Simulation summary

Calculations on Sr6CaSn(BO3)6 [R-3] with HSE06, on the structure from r2SCANh, of the electrons alone, at long wavelengths yield a refractive index in HSE06 of 1.706 and a birefringence in HSE06 of 0.008.
With r2SCAN with independent particles and G0W0's gap, at long wavelengths, we obtain for Ti3O3N2 [Cmcm] a long-wave birefringence by independent particles of 0.281 and a long-wave refractive index by independent particles of 2.60.
Calculations on Sr2Rh2Br [P63/mmc] with r2SCAN+rVV10 yield a states at the Fermi level per eV per atom of its element (Sr 4d) of 0.18, a states at the Fermi level per eV per atom of its element (Rh 4d) of 0.92 and a states at the Fermi level per eV per atom of its element (Br 4p) of 0.018.
Calculations on the F_Se defect in As2SeS2 [P21/c] with r2SCAN+rVV10 with HSE06 band edges yield a unpaired electrons (charge +1) of 0.00, a unpaired electrons (charge 0) of 1 and a unpaired electrons (charge -1) of 0.00.
With r2SCAN+U, we obtain for Mo11MnBa6Cs12O48 [P1] a density of 4.63 g/cm³ and an energy above competing phases of 2 meV/atom.
Calculations on glassy Se46Ge34Te20 with r2SCAN+rVV10 (remark: a learned potential made the glass; its conductivities tend to be high) yield a Cahill-Pohl minimum thermal conductivity at 300 K of 0.27 W/(m K), a Cahill-Pohl minimum thermal conductivity at high temperature of 0.27 W/(m K), a longitudinal speed of sound of 2.27 km/s and a transverse speed of sound of 1.27 km/s.
Calculations on RbMnO2 (rubidium manganese oxide) [P-1] with r2SCAN+U yield a gap slope with pressure of 17.2 meV/GPa, a theoretical gap slope with log volume of -0.79 eV, a theoretical least direct gap slope with log volume of -0.78 eV, a log moment slope with log volume of 0.10 and a hydrostatic bulk modulus of 46.1 GPa.
Calculations on bulk Janus 2H-MoSeS with r2SCAN+rVV10 yield a highest mode slope of 2.9 cm-1/GPa, a highest mode Gruneisen parameter of 0.27, a least Gruneisen parameter of modes from 50 cm-1 of 0.18 and a bulk modulus of 41 GPa.
With r2SCAN+rVV10, we obtain for AlCdAsSe [R3m] a rms displacement along one axis at 0 K (Cd) of 0.046 Å, a rms displacement along one axis at 0 K (Al) of 0.053 Å, a rms displacement along one axis at 0 K (As) of 0.042 Å and a rms displacement along one axis at 0 K (Se) of 0.044 Å.
Calculations on Ti2NbIn [P4/mmm] with PBEsol yield a formation energy of -0.2 eV/atom.
Calculations on Zr2Co [I4/mcm] with r2SCAN yield an interband ε2 (3 eV) of 15 and an interband ε2 (5 eV) of 9.0.
Calculations on Nb3B4 (niobium boride) [Immm] with r2SCAN yield a rms displacement at 298 K (Nb, a) of 0.044 Å, a rms displacement at 298 K (Nb, b) of 0.046 Å, a rms displacement at 298 K (Nb, c) of 0.044 Å, a rms displacement at 298 K (B, a) of 0.059 Å, a rms displacement at 298 K (B, b) of 0.061 Å and a rms displacement at 298 K (B, c) of 0.061 Å.